Calculated properties

Task: estimate the r2SCAN result for Gd2Mn2Ni6Cu9 (R-3m).
Answer: formation energy per atom -0.13 eV/atom

Task: estimate the PBEsol result for K3SmAs2S8 (C2/c).
Answer: formation energy per atom -0.92 eV/atom

Task: estimate the r²SCAN+D3(BJ) result for CoAsO4 (C2/m).
Answer: formation energy per atom -1.28 eV/atom

Q: What does r2SCAN give for AgZrTiS4 (Imm2)?
A: The formation energy per atom is -1.38 eV/atom.